- (1 0 0) ZrNbGa surface [No. 129], 9.6 Å thick: GAM (remark: doubtful: it includes the strain energy of another functional's geometry) surface energy 2.40 J/m2
- Ta4RhIr3 [No. 47]: r2SCAN meta-GGA energy of formation -0.62 eV/atom
- PtSe2 [No. 166]: HSE06 with spin–orbit coupling undoped Seebeck coefficient (600 K) -326 μV/K, undoped Seebeck coefficient (900 K) -247 μV/K
- MgTiPt2 [No. 123]: r2SCAN meta-GGA resistivity times mean free path along worst axis 15.8 ×10⁻¹⁶ Ω m²
- Nb2Fe2BiSb [No. 6]: r2SCAN meta-GGA electron mass (along [101]) 0.36 m_e, electron mass (across that direction) 0.43 m_e
- Na3Ca2TaO6 [No. 70]: r2SCAN meta-GGA bulk over shear modulus 1.55, longitudinal sound speed 6.11 km/s, transverse sound speed 3.60 km/s, mean sound speed 3.99 km/s, Debye temperature 509 K, minimum lattice thermal conductivity 1.4 W/(m K)
- CdAlCl4 [No. 2], holes in the valence band: HSE06 with spin–orbit coupling (remark: The holes are so heavy that they may hop rather than move in bands, which the calculation assumes) highest power factor over relaxation time (300 K) 10 ×10¹⁰ W/(m K² s), highest power factor over relaxation time (600 K) 11 ×10¹⁰ W/(m K² s), highest power factor over relaxation time (900 K) 11 ×10¹⁰ W/(m K² s)
- Dy2ReB6 [No. 55]: r2SCAN meta-GGA unscreened plasma energy of free electrons 2.34 eV, least unscreened plasma energy over polarisations 1.31 eV, lowest plasmon 19.27 eV, sunlight absorbed by an opaque piece 56 %, daylight through a 10 nm film 31 %, width of hyperbolic range 0.00 eV
- C18H32CdN6O6S2 [No. 2]: r²SCAN+rVV10 energy of formation -0.32 eV/atom
- NdPdSb [No. 194], neutral Sb vacancy (VSb), under antimony-rich conditions: r2SCAN meta-GGA defect formation energy 3.40 eV
- Nb5Ge [No. 65]: r2SCAN meta-GGA calculated band gap 0.00 eV
- C18H6F6N2O4 [No. 14], N vacancy (VN), in equilibrium with the host's decomposition products: r²SCAN+rVV10 with HSE06 band edges formation energy with Fermi level in mid gap 1.27 eV
- Ba2Si3O8 [P21], Al on Si's site, site 2a at 0.47 0.53 0.81: r²SCAN with HSE06 band edges emission width at 300 K (electron capture at charge 0) 0.65 eV
- Pb2CoPO6 [No. 225]: DFT (PBEsol) density of states within about 0.2 eV of the Fermi level 0.442 states/eV per atom, spin polarisation near the Fermi level -90.53 %, shear modulus (Hill average) 62.39 GPa, Young's modulus (Hill average) 167.3 GPa, elastic constant C11 215.5 GPa, elastic constant C12 154.5 GPa
- CePaAsN2 [I4mm]: r2SCAN meta-GGA calculated band gap 0.41 eV
- Sr6Y2Al4O15 [No. 5]: r2SCAN meta-GGA (remark: signs depend on the cell's orientation) ions' part of the Pockels coefficient (r22) 1.73 pm/V, ions' part of the Pockels coefficient (r41) 0.44 pm/V, ions' part of the Pockels coefficient (r32) -0.35 pm/V, ions' part of the Pockels coefficient (r61) -0.39 pm/V, ions' part of the Pockels coefficient (r12) 0.31 pm/V, ions' part of the Pockels coefficient (r52) -0.16 pm/V
- aeschynite-type YCrWO6: r²SCAN+U percent change of axes for 1 percent of volume (a) 0.40, percent change of axes for 1 percent of volume (b) 0.32, percent change of axes for 1 percent of volume (c) 0.28
- Ta4Sb [No. 87]: r2SCAN meta-GGA interband ε2 (0.5 eV) 88, interband ε2 (0.75 eV) 50, interband ε2 (1 eV) 39, interband ε2 (1.25 eV) 33, interband ε2 (1.5 eV) 29, interband ε2 (2 eV) 22
- SbAlO2S [No. 99]: HSE06 hybrid DFT mean electron mass 0.38 m_e
- Ba2LaTeO6 [No. 12]: r2SCAN meta-GGA states at the Fermi level 0.26 per eV per atom
- ordered Hf0.5Zr0.5Sb0.5P0.5 [No. 186]: r2SCAN meta-GGA plasma frequency 2.55 eV, rms Fermi velocity 4.67 ×10⁵ m/s, resistivity times mean free path 39.1 ×10⁻¹⁶ Ω m², lowest plasma frequency 2.35 eV, highest plasma frequency 2.64 eV, resistivity times mean free path along best axis 35.9 ×10⁻¹⁶ Ω m²
- Sr2IrN2 [No. 139]: r2SCAN meta-GGA field gradient Vzz (Sr) 2.65 ×10²¹ V/m², field gradient's asymmetry (Sr) 0.00, quadrupole coupling size (Sr) 19.5 MHz, highest NQR line (Sr) 3.25 MHz, field gradient Vzz (N) -6.03 ×10²¹ V/m², field gradient's asymmetry (N) 0.00
- La2InF2 [No. 139]: r2SCAN meta-GGA unscreened plasma energy of free electrons 2.82 eV, least unscreened plasma energy over polarisations 1.14 eV, lowest plasmon 7.42 eV, sunlight absorbed by an opaque piece 61 %, daylight through a 10 nm film 42 %, width of hyperbolic range 0.33 eV
- Zr3CuAl3Sn2 [No. 189]: PET-MAD-S 1.6 (machine-learned potential) lowest optical phonon at the zone centre (negative if imaginary) 84.37 cm⁻¹
- CrSn2F6 [No. 2]: r²SCAN+U+rVV10 shifted to the HSE06 gap refractive index at 589 nm (at 36° from a) 1.78, refractive index at 589 nm (at 44° from c) 1.79, refractive index at 589 nm (at 31° from b) 1.94
- (1 0 0) Sr3AsBi surface [No. 59], 4.8 Å thick: HSE06 hybrid DFT calculated smallest direct gap 0.324 eV
- VCoNiZn [No. 99]: r2SCAN meta-GGA mean Bader basin volume (V) 9.6 Å³, mean Bader basin volume (Co) 12.9 Å³, mean Bader basin volume (Ni) 13.1 Å³, mean Bader basin volume (Zn) 11.8 Å³
- CaFeP4O12 [No. 15]: HSE06 hybrid DFT calculated band gap 4.46 eV
- cubic ScSb(100)/orthorhombic Sr2In2O5(100) interface: r²SCAN+rVV10 shortest distance across 1.85 Å
- CuAl4 [No. 87]: r2SCAN meta-GGA interband ε2 (0.5 eV) 144, interband ε2 (0.75 eV) 95, interband ε2 (1 eV) 40, interband ε2 (1.25 eV) 22, interband ε2 (1.5 eV) 18, interband ε2 (2 eV) 24
- Mg7In5 [C2/m]: r2SCAN meta-GGA bulk modulus 44 GPa
- KNaPo [No. 62]: r²SCAN+rVV10 electron density of states mass 0.18 m_e, effective density of conduction states at 300 K 1.9e+18 per cm³, distance to the next conduction band 1.34 eV, hole mass 1.2 m_e, hole density of states mass 1.5 m_e, effective density of valence states at 300 K 4.7e+19 per cm³